First-principles data

tetragonal Cu2S / r2SCAN+rVV10 / calculated band gap: 0.92 eV [experiment: Cu2S (γ): band gap 1.26 eV (80 K, indirect, converted from CdS, transmission and reflection)]
Mg2(BO3)F (No. 62), V_{O} center, site 4c at 0.03 0.25 0.86 / HSE (remark: further charges may be stable) / transition level above valence band (+2/+1): 2.87 eV / transition level below conduction band (+2/+1): 3.67 eV / transition level above valence band (+1/0): 3.32 eV / transition level below conduction band (+1/0): 3.22 eV / transition level above valence band (0/-2): 6.23 eV / transition level below conduction band (0/-2): 0.31 eV
Tl4CdHgS4 (P2/m) / GGA-PBEsol / extinction coefficient at 193 nm: 1.817
FrZnGaF6 (No. 74) / r²SCAN / nearest neighbours (Ga–F): 1.87 Å / nearest neighbours (Zn–F): 1.97 Å / nearest neighbours (Fr–F): 3.12 Å
Sn2SiS4 (P21/c) / r2SCAN+rVV10 / gap slope with pressure: -281 meV/GPa / calculated gap slope with log volume: 4.69 eV / calculated least direct gap slope with log volume: 4.07 eV / hydrostatic bulk modulus: 16.7 GPa
hexagonal FeInO3 / r2SCAN+U / density: 6.14 g/cm³ / energy above competing phases: 11 meV/atom
RbNpN2 (No. 12) / r²SCAN / field gradient Vzz (Rb): -12.8 ×10²¹ V/m² / field gradient's asymmetry (Rb): 0.30 / quadrupole coupling size (Rb): 41.4 MHz / highest NQR line (Rb): 21.0 MHz / field gradient Vzz (N): -0.74 ×10²¹ V/m² / field gradient's asymmetry (N): 0.59
La4PNSe2 (No. 10) / r2SCAN+rVV10 / mean Bader basin volume (La): 22.4 Å³ / mean Bader basin volume (P): 29.8 Å³ / mean Bader basin volume (N): 19.4 Å³ / mean Bader basin volume (Se): 32.4 Å³
Mo5Cr11 (No. 6) / r²SCAN / plasma frequency: 2.81 eV / rms Fermi velocity: 4.27 ×10⁵ m/s / resistivity times mean free path: 29.0 ×10⁻¹⁶ Ω m² / lowest plasma frequency: 2.77 eV / highest plasma frequency: 2.86 eV / resistivity times mean free path along best axis: 28.2 ×10⁻¹⁶ Ω m²
C24H32CuN4O6 (P-1) / r2SCAN+rVV10 / mean Bader charge (N): -1.33 e / mean Bader charge (H): 0.14 e / mean Bader charge (Cu): 1.18 e / mean Bader charge (C): 0.30 e / mean Bader charge (O): -1.26 e
TiO2-II (Pbcn), N on O's site / HSE (remark: further charges may be stable) / transition level above valence band (+3/+1): 1.80 eV / transition level below conduction band (+3/+1): 2.39 eV / transition level above valence band (+1/-1): 1.99 eV / transition level below conduction band (+1/-1): 2.21 eV
BaEuAg2 (Pmn21) / r²SCAN / states at the Fermi level: 0.65 per eV per atom
PdTe2O5 (No. 15) / r2SCAN+rVV10 / shear modulus: 29.1 GPa / Young's modulus: 72.1 GPa / Poisson ratio: 0.24 / density: 6.30 g/cm³ / hydrostatic bulk modulus: 44.4 GPa / universal anisotropy index: 0.67
CrCo3Ni (P-1) / r²SCAN / plasma frequency: 3.63 eV / rms Fermi velocity: 2.56 ×10⁵ m/s / resistivity times mean free path: 11.0 ×10⁻¹⁶ Ω m² / lowest plasma frequency: 3.17 eV / highest plasma frequency: 3.98 eV / resistivity times mean free path along best axis: 8.61 ×10⁻¹⁶ Ω m²
SrCaGe(001) covered by BiO2(100) / r2SCAN+rVV10 / work of separation: 2.35 J/m² / shortest distance across: 1.81 Å / interface dipole: 1.26 eV
Nb2NiRh (No. 123) / r²SCAN / states at the Fermi level: 0.89 per eV per atom
WSnS2Te2 (No. 8), sheet, 1 layer / r2SCAN+rVV10 / formation energy: -0.08 eV per atom
Cs2U3(HPO3)4(PO4)2 (No. 12) / r2SCAN+U / elastic constant (C46): -4.4 GPa
Cu2HgO4 (No. 2) / r2SCAN+rVV10 / formation energy: -0.52 eV per atom
zinc-blende CdSe (F-43m), temperature: 300 / Boltzmann equation in r2SCAN+rVV10 / mean lattice thermal conductivity in r2SCAN with dispersion forces at 300 K: 7.08 W/(m K) / lattice thermal conductivity in its worst direction at 300 K by the Boltzmann equation in r2SCAN: 7.08 W/(m K) / ratio of the best direction's lattice thermal conductivity to the worst's at 300 K by the Boltzmann equation in r2SCAN: 1.00 / mean width of the phonons, as a share of their frequency, at 300 K by the Boltzmann equation in r2SCAN: 2.58 % / share of the lattice thermal conductivity that is tunnelling between modes at 300 K by the Boltzmann equation in r2SCAN: 1.73 % [experiment: CdSe (P63mc): thermal conductivity 9 W/(m K) (300 K, approximate)]
GdNiGa4 (No. 63) / r²SCAN / elastic constant (C11): 172 GPa / elastic constant (C12): 48.9 GPa / elastic constant (C13): 78.6 GPa / elastic constant (C22): 174 GPa / elastic constant (C23): 54.0 GPa / elastic constant (C33): 151 GPa
amorphous Al73Nb27 oxide / r2SCAN+rVV10 (remark: a learned potential made the glass) / mean Born charge (Al): 3.00 e / mean Born charge (Nb): 5.20 e / mean Born charge (O): -2.04 e
BaPdZn2 (No. 166) / r²SCAN / nearest neighbours (Pd–Zn): 2.59 Å / nearest neighbours (Ba–Zn): 3.31 Å
KCuS (No. 62), H_{i} center / r2SCAN+rVV10 with HSE06 band edges / unpaired electrons (charge +1): 0.00 / unpaired electrons (charge 0): 1 / unpaired electrons (charge -1): 0.00
MnGa2O4 (No. 12), (010) face, 4.5 Å film / GGA-PBEsol (remark: not the ground state) / surface energy: 1.30 J/m²
Al8SbAs7 (F-43m) / r²SCAN (remark: signs depend on the cell's orientation) / piezoelectric stress coefficient (e14): 0.09 C/m²
Ta4MoAs4 (No. 87) / r²SCAN / mean Bader charge (Ta): 1.10 e / mean Bader charge (Mo): -0.04 e / mean Bader charge (As): -1.09 e
InGa6As5Sb2 (Imm2), +2% biaxial strain in the (001) plane, other dimensions held / HSEsol / calculated band gap: 0.35 eV
Mn2Co2SiGe (No. 187), 1 + 1 superlattice / LDA / density of states within about 0.4 eV of the Fermi level: 0.840 states/eV per atom / spin polarisation near the Fermi level: -17.64 % / shear modulus (Hill average): 85.28 GPa / Young's modulus (Hill average): 227.8 GPa / highest zone-centre vibration of the computed cell: 395.0 cm⁻¹ / largest spin moment on one atom: 2.047 μB
Mg4PdZn2 (R-3m), (0001) surface, 14.4 Å film / GGA-PBEsol / work function: 3.43 eV
PtGeS4 (No. 12), at 300 K / r2SCAN+rVV10 / median speed (heat carriers along the best direction): 2.9 km/s / median lifetime (heat carriers along the best direction): 20 ps
CuPt-ordered InP0.5As0.5 / PET-OMat-S (machine-learned potential) / lowest optical phonon at the zone centre (negative if imaginary): 47.69 cm⁻¹ / mean lattice thermal conductivity at 300 K: 30.46 W/(m K) / lattice thermal conductivity across the c axis at 300 K: 29.28 W/(m K) / lattice thermal conductivity along the c axis at 300 K: 32.83 W/(m K) / mean lattice thermal conductivity at 300 K with a single isotope of each element: 30.53 W/(m K)